First-principles data

r2SCAN+rVV10 shifted to the HSE06 gap gives PdTeO3 in C2/m a refractive index along a* (λ = 589 nm) of 2.27, a real part of the refractive index for E ∥ c at 589 nm of 2.37 and a refractive index n_b at 589 nm of 2.56. r2SCAN+rVV10 shifted to the HSE06 gap gives C26H18Cl6FeN10S2 in P-1 a refractive index at 589 nm in a direction 34° from the b axis of 1.79, a refractive index (589 nm, 36° from c) of 2.06 and a RI at 589 nm (vibration direction 52° from a) of 2.18. r2SCAN+rVV10 shifted to the HSE06 gap predicts that LiMnPa2Se6 in R3 has an ordinary index n_o at 589 nm (E ⊥ c) of 3.04 and a real part of the refractive index for E ∥ c at 589 nm of 2.60. r2SCAN+rVV10 shifted to the HSE06 gap gives Rb2Np2SnSe6 in C2/m an index of refraction at 589 nm for light polarized perpendicular to the ab-plane of 2.38, a refractive index at 589 nm in a direction 26° from the b axis of 2.66 and a RI at 589 nm (vibration direction 26° from a) of 2.79. r2SCAN shifted to the HSE06 gap predicts that magnesium iridium fluoride (MgIrF6) in P312 has an ordinary index n_o at 589 nm (E ⊥ c) of 1.70 and a real part of the refractive index for E ∥ c at 589 nm of 1.72. r2SCAN shifted to the HSE06 gap gives yttrium magnesium selenide (Y2MgSe4) in I-42d an ordinary index n_o at 589 nm (E ⊥ c) of 2.58 and a real part of the refractive index for E ∥ c at 589 nm of 2.62. r2SCAN+rVV10 shifted to the HSE06 gap gives Ca2Mg(NO3)6·12H2O in R-3 an ordinary index n_o at 589 nm (E ⊥ c) of 1.57 and a real part of the refractive index for E ∥ c at 589 nm of 1.55. r2SCAN shifted to the HSE06 gap with spin–orbit coupling predicts that PbHfSi2O7 in C2 has a real part of the refractive index for E ∥ c at 589 nm of 1.90, a refractive index n_b at 589 nm of 1.95 and a refractive index along a* (λ = 589 nm) of 1.98. r2SCAN+rVV10 shifted to the HSE06 gap predicts that NaGeAs3 in P21/m has a refractive index (589 nm, 27° from c) of 3.05, a RI at 589 nm (vibration direction 41° from a) of 3.82 and a refractive index n_b at 589 nm of 4.07. r2SCAN+rVV10 shifted to the HSE06 gap gives C13H16N4O3 in P-1 a RI at 589 nm (vibration direction 54° from a) of 1.54, a refractive index (589 nm, 43° from c) of 1.75 and a refractive index at 589 nm in a direction 40° from the b axis of 1.85. r2SCAN+rVV10 shifted to the HSE06 gap gives C11H9FN2O5 in P-1 a refractive index (589 nm, 23° from c) of 1.45, a principal refractive index at 589 nm (axis close to the bc-plane normal) of 1.87 and a refractive index at 589 nm in a direction 45° from the b axis of 2.07. r2SCAN+rVV10 shifted to the HSE06 gap gives C10H11Cl4GaN2 in Cmc21 a refractive index for 589 nm light polarised parallel to the a-axis of 1.84, a refractive index n_b at 589 nm of 1.59 and a real part of the refractive index for E ∥ c at 589 nm of 1.82.